The H interstitial (H_i) in Cl19LiNb6 (Pmma) (at the chemical potential limit most favorable to the defect) was studied in r²SCAN+rVV10 with HSE06 band edges, where its formation energy with Fermi level at valence band top (charge +1) equals 0.55 eV, its formation energy with Fermi level at valence band top (charge 0) equals 1.40 eV and its formation energy with Fermi level at valence band top (charge -1) equals 2.94 eV. Within r²SCAN with HSE06 band edges, a La-site vacancy (V_La) in La2O8S2Ta3 (Pnnm) (4g position, fractional coordinates 0.21, 0.34, 0, growth environment where the defect forms most readily) is found to have a formation energy with Fermi level at valence band top (charge -1) of 1.15 eV. Within r²SCAN with HSE06 band edges, a Ge-for-B substitution (Ge_B) in B5O12Tm3 (Pmna) (Wyckoff position 4h (0, 0.46, 0.85), at the chemical potential limit most favourable to the defect) (remark: further charges may be stable) is found to have a formation energy with Fermi level at valence band top (charge 0) of 3.48 eV and a formation energy with Fermi level at valence band top (charge -1) of 7.97 eV. Within r²SCAN with HSE06 band edges, Tm on Ti's site in Tm2Ti2O7 (Fd-3m) (in the growth that favours it most) is found to have a formation energy with Fermi level at valence band top (charge 0) of 2.43 eV and a formation energy with Fermi level at valence band top (charge -1) of 3.31 eV. An Al-for-Si substitution (Al_Si) in cubic trisilicon tetranitride (at (0.12, 0.12, 0.12) on Wyckoff site 8a, growth optimized to form this defect) was studied in r²SCAN with HSE06 band edges, where its formation energy with Fermi level at valence band top (charge +1) equals 2.93 eV, its formation energy with Fermi level at valence band top (charge 0) equals 2.95 eV and its formation energy with Fermi level at valence band top (charge -1) equals 3.35 eV. Within r²SCAN with HSE06 band edges, an Al-for-Ge substitution (Al_Ge) in Cu2GeS4Sr (P3_221) (at the chemical potential limit most favorable to the defect) is found to have a formation energy with Fermi level at valence band top (charge +1) of 1.46 eV, a formation energy with Fermi level at valence band top (charge 0) of 1.01 eV and a formation energy with Fermi level at valence band top (charge -1) of 1.09 eV. Within r²SCAN with HSE06 band edges, a C-for-Si substitution (C_Si) in orthorhombic distrontium silicide (at the chemical potential limit most favorable to the defect) is found to have a formation energy with Fermi level at valence band top (charge +2) of 1.26 eV, a formation energy with Fermi level at valence band top (charge +1) of 1.45 eV, a formation energy with Fermi level at valence band top (charge 0) of 2.17 eV, a formation energy with Fermi level at valence band top (charge -1) of 3.11 eV and a formation energy with Fermi level at valence band top (charge -2) of 4.43 eV. Within r²SCAN+rVV10 with HSE06 band edges, antisite Ge on the La sublattice (Ge_La) in GeLaSe4Tl (Pbca) (at the chemical potential limit most favorable to the defect) (remark: further charges may be stable) is found to have a formation energy with Fermi level at valence band top (charge +1) of 1.01 eV and a formation energy with Fermi level at valence band top (charge -1) of 1.52 eV. Within r²SCAN with HSE06 band edges, Pr on Sr's site in SrBe3O4 (P-62c) (in the growth that favours it most) (remark: further charges may be stable) is found to have a formation energy with Fermi level at valence band top (charge +1) of -3.96 eV and a formation energy with Fermi level at valence band top (charge -1) of 6.51 eV. The Si self-interstitial (Si_i) in cubic perovskite strontium metasilicate (at the chemical potential limit most favorable to the defect) was studied in r²SCAN with HSE06 band edges (remark: further charges may be stable), where its formation energy with Fermi level at valence band top (charge +4) equals -3.49 eV, its formation energy with Fermi level at valence band top (charge +2) equals -0.08 eV, its formation energy with Fermi level at valence band top (charge +1) equals 4.59 eV and its formation energy with Fermi level at valence band top (charge 0) equals 9.29 eV. Within r²SCAN with HSE06 band edges, interstitial H in CaLaGa3S7 (P21) (in the growth that favours it most) is found to have a formation energy with Fermi level at valence band top (charge +1) of -0.66 eV and a formation energy with Fermi level at valence band top (charge -1) of 3.22 eV. Within r²SCAN with HSE06 band edges, a Mg-for-Sc substitution (Mg_Sc) in cesium scandium double molybdate (P-3m1) (at the chemical potential limit most favorable to the defect) (remark: further charges may be stable) is found to have a formation energy with Fermi level at valence band top (charge +1) of 2.25 eV, a formation energy with Fermi level at valence band top (charge 0) of 1.81 eV and a formation energy with Fermi level at valence band top (charge -1) of 3.22 eV.